Calculated properties

CsSnF5 [C2/m] by r2SCAN meta-GGA → cell volume (14 atoms) 253.8 Å³, volume per atom 18.13 Å³
InAlAsSb [R3m] by PET-OMAD-S (machine-learned potential) → unit-cell volume (hexagonal axes) 341.2 Å³, number of formula units Z 3
CoNi3 [P-6m2] by r2SCAN meta-GGA → cell volume (4 atoms) 42.31 Å³
HgW6O18 [Pmc21] by HSE06 hybrid DFT → unit cell volume (50 atoms) 726.5 Å³